First-principles data

Calculations on AgZn3F8 (Cm) with DFT-r2SCAN yield a magnetization M of 0.08 μB per atom.